vanadium digermanide [I4/mmm] (+3.6% shear strain between [001] and [110]) was studied in r²SCAN+D3(BJ)-ATM, where its average DOS within approximately ±0.2 eV of the Fermi level equals 0.404 states/eV per atom, its mean carrier speed at the Fermi energy equals 5.167 10⁵ m/s, its ΔE vs. the undeformed cell equals 9.239 meV per atom and its shear stress σs equals 5.717 GPa.

HgZn2Te3 [Cc] was studied in HSE06 hybrid DFT, where its calculated lowest direct band-gap energy E_dir equals 1.320 eV.

A dilute Sb dopant in Sc6In2O [Fm-3m] was studied in r2SCAN meta-GGA (remark: it replaces In), where its heat of solution ΔH_sol at the solubility limit equals 0.57 eV and its change in volume on solute incorporation equals -1.4 Å³ per solute atom.

Within r2SCAN meta-GGA, Li3CuNp2Se6 [C2/m] is found to have a magnetization M of 0.00 μ_B/atom.

Within r2SCAN meta-GGA, CaLa4Ag5 [P4/mmm] is found to have an imaginary part of the dielectric constant due to interband transitions at 3 eV of 7.0 and an imaginary part of the dielectric constant due to interband transitions at 5 eV of 5.2.

N-type conduction in Mg2OSe [Pmmn] was studied in r²SCAN+SOC, where its (S²σ/τ)_max at room temperature equals 7.3 ×10¹⁰ W/(m K² s), its (S²σ/τ)_max at T = 600 K equals 26 ×10¹⁰ W/(m K² s) and its (S²σ/τ)_max at T = 900 K equals 51 ×10¹⁰ W/(m K² s).

ScTiRhIr [F-43m] was studied in r2SCAN meta-GGA, where its plasma energy equals 4.60 eV, its root mean square (RMS) electron velocity on the Fermi surface equals 4.11 ×10⁵ m/s and its product of electrical resistivity ρ and carrier mean free path λ equals 9.91 ×10⁻¹⁶ Ω m².

Ta3SnC2 [P63/mmc] was studied in r2SCAN meta-GGA, where its real permittivity ε′ at 633 nm equals -5.8 and its optical dielectric constant (imaginary part, 633 nm) equals 24.

Within r2SCAN meta-GGA, TlPt(SO4)2 [C2/m] is found to have a mean Bader charge on thallium atoms of 0.90 e, a mean Bader charge on platinum atoms of 1.54 e, a mean Bader charge on sulfur atoms of 4.03 e and a mean Bader charge on oxygen atoms of -1.31 e.

Within r2SCAN meta-GGA, the (101) surface of Ag20Bi3RuF32 [I-4] (remark: may be polar) is found to have an E_surf of 0.43 J m⁻².

Within r2SCAN meta-GGA, CrSbS [P213] is found to have a minimum chromium–sulfur bond distance d_min of 2.49 Å and a minimum antimony–sulfur bond distance d_min of 2.51 Å.

Hg2ZnS3 [P3m1] was studied in r2SCAN meta-GGA, where its electron effective mass in the ab plane equals 0.070 m_0 and its effective mass of electrons along the crystallographic c axis equals 0.087 m_0.